Formula	Space group	System	Method	Acceptor level (-1/0) above E_v [eV]	Acceptor level (-1/0) below E_c [eV]
Ba2GeTe2Se2	P21/m, no. 11	Fe-on-Ge substitution (FeGe)	r²SCAN+rVV10 with HSE06 band edges	0.56	0.99